At the r2SCAN+U+rVV10 level, FeTiO3Br (Pmm2) shows a volume of the unit cell (Z = 1) of 87.36 Å³.
According to SevenNet-l3i5 (machine-learned potential), hexagonal ZnTe (zinc telluride) (P6422) has a volume of the unit cell of 159.9 Å³ and a number of atoms in the cell of 6.
According to PBE, half-Heusler FeTaSb (F-43m) has a volume of the unit cell (Z = 4) of 211.1 Å³.
At the r²SCAN level, LiHfPd6 (P4/mmm) shows a volume of the unit cell (Z = 1) of 121.5 Å³ and a volume per atom of 15.19 Å³.
According to PET-OMAD-S (machine-learned potential), cubic GaSb (gallium(III) antimonide) (Fm-3m) has a volume of the unit cell of 185.1 Å³ and a number of atoms in the cell of 8.
At the r²SCAN level, cubic Co27Mn26Hf (Pm-3m) shows a volume of the unit cell (Z = 1) of 628.6 Å³.
According to PBE+D3(BJ), rhombohedral diantimony triselenide has a volume of the unit cell (hexagonal axes, 15 atoms) of 393.3 Å³ and a volume per atom of 26.22 Å³.
According to r²SCAN, cubic RhPtMo6 (Pm-3) has a volume of the unit cell of 122.8 Å³ and a number of atoms in the cell of 8.
At the r²SCAN level, triclinic Mg3CaSb2N6 (P1) shows a volume of the unit cell of 172.0 Å³, a number of atoms in the cell of 12 and a volume per atom of 14.33 Å³.
At the r²SCAN level, SrLaZn10 (Pmmm) shows a volume of the unit cell of 216.2 Å³, a number of atoms in the cell of 12 and a volume per atom of 18.02 Å³.
According to OFR2, CaAg4Bi (F-43m) has a volume of the unit cell of 500.0 Å³ and a number of atoms in the cell of 24.
According to r2SCAN+rVV10, hexagonal BiTlSb (P63/mmc) has a volume of the unit cell of 179.5 Å³ and a number of atoms in the cell of 6.
At the r2SCAN+U level, NiCr3O6 (I41/amd) shows a volume of the unit cell of 863.2 Å³ and a number of atoms in the cell of 80.
At the rev-vdW-DF2 level, monoclinic Sn2S2SeTe (Cm) shows a volume of the unit cell (12 atoms) of 313.9 Å³ and a volume per atom of 26.16 Å³.
At the r2SCAN+D3(BJ) level, triclinic Hg3Cd5O8 (P1) shows a volume of the unit cell (16 atoms) of 224.2 Å³.
At the r²SCAN level, tetragonal Cu5Ca2N3 (P4/mmm) shows a volume of the unit cell (Z = 1) of 149.5 Å³.
At the PBE level, rhombohedral BiSn5 (R-3m) shows a volume of the unit cell (hexagonal axes) of 572.9 Å³ and a number of atoms in the cell of 18.
At the r2SCAN+rVV10 level, triclinic Sn2(PO4)Cl (stannous chlorophosphate) (P-1) shows a volume of the unit cell (16 atoms) of 288.8 Å³ and a volume per atom of 18.05 Å³.
At the PBEsol level, tetragonal Co8MoCr (P4/m) (remark: doubtful) shows a volume of the unit cell of 107.1 Å³, a number of atoms in the cell of 10 and a volume per atom of 10.71 Å³.
At the r²SCAN level, orthorhombic Ag3AsSe4 (Pmn21) shows a volume of the unit cell (Z = 2) of 405.1 Å³ and a volume per atom of 25.32 Å³.
At the SevenNet-l3i5 (machine-learned potential) level, tetragonal CaCl2 (calcium dichloride) (P42/mnm) shows a volume of the unit cell of 175.5 Å³ and a number of atoms in the cell of 6.
At the r²SCAN level, orthorhombic WUO5 (P2221) shows a volume of the unit cell of 198.1 Å³ and a number of formula units Z of 2.
According to PBEsol, rhombohedral NdKS2 (R-3m) has a volume of the unit cell (hexagonal axes) of 318.3 Å³ and a number of atoms in the cell of 12.
At the HSE06 level, rhombohedral In2ZnLi (R-3m) shows a volume of the unit cell (hexagonal axes) of 254.2 Å³, a number of formula units Z of 3 and a volume per atom of 21.18 Å³.